Computed values

crystal & symmetry & method & remark & result \\
\hline
Pt6In8Si & R-3 & MS-B86bl & - & volume of the conventional unit cell (hexagonal axes, 45 atoms) 873.0 Å³ \\
tetragonal DyNiSb$_2$ & P4/nmm & r2SCAN & - & cell volume (8 atoms) 176.3 Å³ \\
tetragonal YPa$_3$N$_4$ & P4/nmm & PBEsol & - & unit cell volume (16 atoms) 233.9 Å³; volume per atom 14.62 Å³ \\
tetragonal Pb$_3$GeTe$_4$ & P4/mmm & r2SCAN+rVV10 & - & volume of the unit cell 260.2 Å³; number of atoms in the cell 8; volume per atom 32.53 Å³ \\
monoclinic InGaBAs$_3$ & Cm & PET-MAD-S 1.6 (machine-learned potential) & - & unit cell volume (Z = 2) 250.6 Å³; volume per atom 20.88 Å³ \\
orthorhombic MgTaPd$_2$ & Cmmm & PET-MAD-S 1.6 (machine-learned potential) & - & conventional cell volume 255.1 Å³; number of formula units Z 4 \\
Ba16Cu15AuO24 & Cm & r2SCANh & - & volume of the conventional unit cell 2371 Å³; number of formula units Z 2 \\
cubic Y$_2$ZnAl & Fm$\bar{3}$m & PBEsol & - & cell volume (Z = 4) 358.6 Å³; volume per atom 22.41 Å³ \\
tetragonal CsRu$_2$As$_2$ & I4/mmm & r2SCAN & - & volume of the unit cell (Z = 2) 244.4 Å³ \\
Ca3Zn2Ge3 & Cmcm & r2SCAN & - & unit cell volume 686.7 Å³; number of atoms in the cell 32; volume per atom 21.46 Å³ \\
rhombohedral ScAuTe$_2$ & R$\bar{3}$m & HSE06 & - & volume of the conventional unit cell (hexagonal axes, 12 atoms) 395.2 Å³ \\
BaNi2Cd & Pmma & r2SCAN & - & cell volume V (Z = 2) 173.7 Å³; volume per atom 21.71 Å³ \\
tetragonal InGaAlBP$_4$ & I$\bar{4}$ & r2SCAN & - & unit cell volume (16 atoms) 304.3 Å³ \\
cubic AcAlO$_3$ & Pm$\bar{3}$m & r2SCAN+rVV10 & - & unit cell volume 57.15 Å³; number of atoms in the cell 5 \\
Hf4C3S & P63/mmc & r2SCAN & - & unit-cell volume 219.2 Å³; number of atoms in the cell 16; volume per atom 13.70 Å³ \\
cubic K$_4$AgMg$_3$F$_{12}$ & Im$\bar{3}$m & r2SCAN & - & cell volume V (Z = 2) 543.2 Å³; volume per atom 13.58 Å³ \\
Pb2LaPO6 & Fm-3m & RPBE & - & unit cell volume (Z = 4) 562.9 Å³ \\
BiSbSe4 & C2/m & r2SCAN+rVV10 & - & unit cell volume 664.8 Å³; number of formula units Z 4 \\
tetragonal Sr$_2$NbTiO$_6$ & P4/mmm & PBEsol & - & volume of the unit cell (Z = 1) 124.3 Å³ \\
orthorhombic Sc$_6$RhAl$_5$ & Cmmm & r2SCAN & - & unit cell volume (Z = 2) 451.0 Å³ \\
triclinic Na$_2$Be$_4$(B$_2$O$_5$)(BO$_3$)$_2$ & P1 & optB88-vdW & - & unit cell volume 1625 Å³; number of formula units Z 8 \\
Li2O & Pn-3m & PBEsol & - & volume of the unit cell (6 atoms) 70.85 Å³ \\
alpha-cristobalite-like CO2 & P41212 & rev-vdW-DF2 & - & cell volume V 91.70 Å³; number of formula units Z 4 \\
tetragonal CoMn & P4/mmm & PBEsol & doubtful: it relaxed to a cell whose proportions differ from the given one's by over 8% & unit cell volume 20.48 Å³; number of formula units Z 1; volume per atom 10.24 Å³ \\